| formula | symmetry | method | remark | result |
|---|---|---|---|---|
| MnNi4 | Immm | hybrid DFT (HSE06) | doubtful: it relaxed to a cell whose proportions differ from the given one's by over 8% | total spin moment 7.06 μB per formula unit |
| La2Pd6H | #225 | DFT (r2SCAN) | - | net magnetic moment 0.00 μB per formula unit |
| CsTiF4 | #51 | r2SCAN+rVV10 | - | net magnetic moment 0.00 μB per formula unit |
| WFe2Co3Al4 | #166 | DFT (r2SCAN) | - | magnetic moment per formula unit 0.00 μB |
| TlYZnS3 | #63 | DFT (r2SCAN) | - | magnetic moment 0.00 μB/formula unit |
| YFe4B4 | #86 | DFT (r2SCAN) | - | total magnetic moment 0.00 μB/formula unit |
| CsIr2Pt2Ga4 | #123 | r2SCAN+rVV10 | - | magnetic moment per formula unit 0.00 μB |
| Nb4Si | #129 | DFT (r2SCAN) | - | net magnetic moment 0.00 μB/formula unit |